Calculated properties

Within r²SCAN, Ba$_{5}$Ag$_{6}$ in Cmmm (remark: metallic, and in good metals electrons carry most of the heat) is found to have a bulk over shear modulus of 2.07, a longitudinal sound speed of 2.62 km/s, a transverse sound speed of 1.42 km/s, a mean sound speed of 1.59 km/s, a Debye temperature of 145 K and a minimum lattice thermal conductivity of 0.28 W/(m K).